When CdCuY2 (P4/mmm, tetragonal) is calculated with PET-MAD-S 1.6 (machine-learned potential) (remark: without LO-TO splitting), the top optical phonon is 183 cm-1.

We ran r2SCAN on Ag3Bi2Pd4 (P-3m1, trigonal) and found that its unscreened plasma energy of free electrons is 5.30 eV, its least unscreened plasma energy over polarisations is 4.26 eV, its plasmonic quality −ε1/ε2 at 633 nm is 0.16, its sunlight absorbed by an opaque piece is 39 %, its daylight through a 10 nm film is 29 % and its width of hyperbolic range is 0.00 eV.